r²SCAN+rVV10 with HSE06 band edges run on GaIn₂BiS₆ (space group P2₁/m), Sn atom occupying a Bi lattice site finished: luminescence band width at 300 K for capture of an electron by the defect with charge 0 = 0.36 eV
DFT-r2SCAN run on La2Ga2TeSe3 (space group Pm) finished: lowest Γ-point phonon frequency excluding acoustic modes (imaginary reported as negative) = 69.91 cm^-1
DFT-HSE06 run on CrAl₃S₆ (space group R3) finished: theoretical minimum direct energy gap = 2.99 eV
r²SCAN+rVV10 run on tetrafluorobenzene (C₆H₂F₄) (space group P2₁/c) finished: C–H nearest-neighbor distance = 1.08 Å, C–F nearest-neighbor distance = 1.34 Å
DFT-r2SCAN run on Sn₄AuPt₃Sr₂ (space group P-4m2) finished: Pt–Sn nearest-neighbor distance = 2.64 Å, Au–Sn nearest-neighbor distance = 2.72 Å, Sr–Pt nearest-neighbor distance = 3.52 Å
DFT-r2SCAN run on Ir₂Ba (space group P6/mmm) finished: maximum ρλ over the transport axes = 145 ×10⁻¹⁶ Ω m²
r²SCAN+rVV10 with HSE06 band edges run on cubic SrHg(100)/orthorhombic CaH₂(011) (remark: this method failed a lab check: a barrier's change between two metals on one substrate) finished: electron injection barrier = 1.47 eV, hole injection barrier = 2.66 eV
DFT-r2SCAN run on T2-Al₂MgC₂ finished: average longitudinal optical (LO) phonon energy = 73 meV
DFT-r2SCAN run on Cs₂TiO₈P₂ (space group P2₁2₁2₁) finished: K0 = 29 GPa
DFT-r2SCAN run on Sn₂Ga₆In (space group C2/m) finished: Fermi-level DOS including spin-orbit effects = 0.36 per eV per atom
DFT-r2SCAN run on GaPdSr (space group P6₃/mmc) finished: Pd–Ga nearest-neighbor distance = 2.51 Å, Sr–Pd nearest-neighbor distance = 3.37 Å
r²SCAN+rVV10 run on KRb₂CsBr₄ (space group P2/m) finished: electron effective mass m* = 0.39 m_e
r²SCAN+rVV10 run on (10-11)-oriented CeRbSe₂ surface (space group R-3m), outermost layer a half-occupied layer of Rb, subsurface Se, from the bulk band edges finished: conduction band minimum below the vacuum level = 2.09 eV
r²SCAN with HSE06 band edges run on Pb3ZrTi2O9 (space group Pmm2), Ti vacancy, in the growth that favours it most finished: formation energy at the VBM for charge state +1 = 4.30 eV, formation energy at the VBM for charge state 0 = 4.40 eV, formation energy at the VBM for charge state -1 = 5.16 eV, formation energy at the VBM for charge state -2 = 6.01 eV, formation energy at the VBM for charge state -4 = 6.86 eV
r²SCAN+rVV10 with HSE06 band edges run on cubic CdSe(110)/cubic SnTe(100) interface, fit 2 finished: valence-band offset (film minus the substrate) = -1.37 eV, conduction-band offset (film minus the substrate) = -0.235 eV
DFT-PBEsol run on NpB₂C (space group R-3m), neutral C monovacancy, relative to the pure elements, supercell of 24 atoms finished: formation energy E_f = 1.40 eV
DFT-r2SCAN run on Bi12O16F5 (space group P-1) finished: G = 26.0 GPa, tensile modulus = 66.6 GPa, ν = 0.28, mass per unit volume = 9.05 g/cm3, inverse volume compressibility = 46.0 GPa, universal elastic anisotropy (AU) = 2.0
r²SCAN+rVV10 run on TcKCl₃ (space group C2/c) finished: EFG Vzz (K) = 1.23 ×10²¹ V/m², ηQ(K) = 1, K quadrupolar coupling constant CQ (absolute value) = 1.79 MHz, K NQR frequency ν_NQR (highest line) = 1.03 MHz, EFG Vzz (Tc) = 38.1 ×10²¹ V/m², ηQ(Tc) = 0.03
DFT-HSE06 run on FrMnCmSe₃ (space group Cmcm) finished: theoretical band-gap energy = 2.94 eV
HLE17 run on HgCd₂MgTe₄ (space group I-42m) finished: directionally averaged hole effective mass (harmonic mean) = 0.296 m_e
r²SCAN+D3(BJ)-ATM run on Ti2CuAl3 (space group Pm) finished: mean atomic volume = 15.1 A^3/atom
r²SCAN+rVV10 run on (110)-oriented PbAg₂SeS₂ surface (space group Cmc2₁) finished: specific surface energy = 0.22 J/m²
DFT-r2SCAN run on VSc₃O (space group P4/mmm) finished: magnetization M = 0.00 μB per atom
DFT-r2SCAN run on Ga₂Ca₃P₄ (space group C2/c) finished: highest principal lattice thermal conductivity (LTC) at 300 K from an r2SCAN phonon BTE calculation = 2.33 W/mK